Computed values

Crystal, Symmetry, Method, Remark, Result
KBaTi2O6, "Pmm2, orthorhombic", DFT-LDA, doubtful, unit cell volume (10 atoms) 120.0 Å³; volume per atom 12.00 Å³
B4As3P, "I-42m, tetragonal", r2SCAN meta-GGA, -, volume of the unit cell 420.8 Å³; number of formula units Z 4; volume per atom 13.15 Å³
Ba2Ir3, "Cmce, orthorhombic", r2SCAN meta-GGA, -, unit cell volume 497.8 Å³; number of atoms in the cell 20
Ge4BiSb3Te10, "Pm, monoclinic", r2SCAN meta-GGA, "doubtful: the k-mesh, or the interpolation on it, may be too coarse", unit cell volume 585.0 Å³; number of atoms in the cell 18